Calculated properties

rhombohedral Y4Se3 in R-3m | PET-OMAD-S (machine-learned potential) | cell volume (hexagonal axes): 521.6 Å³ | number of formula units Z: 3 | volume per atom: 24.84 Å³
orthorhombic diiridium trisulfide in Pbcn | PBEsol | cell volume (20 atoms): 309.2 Å³ | volume per atom: 15.46 Å³
tetragonal SrLiN in I4mm | PET-OMAD-S+D3(BJ) (machine-learned potential) | cell volume (Z = 2): 88.53 Å³
orthorhombic bismuth indate in Pna2_1 | r2SCAN | cell volume (20 atoms): 283.0 Å³
cubic MgZnAl4Se8 in F-43m | PBEsol | cell volume: 1206 Å³ | number of formula units Z: 4
orthorhombic V3Ag2 in Fmmm | PET-OMat-S (machine-learned potential) | cell volume (Z = 4): 305.9 Å³ | volume per atom: 15.29 Å³
rhombohedral AgHf2N3 in R-3m | PET-OMAD-S (machine-learned potential) | cell volume (hexagonal axes): 240.1 Å³ | number of formula units Z: 3
Sc2PbGe in Pm | PBEsol | cell volume: 86.31 Å³ | number of formula units Z: 1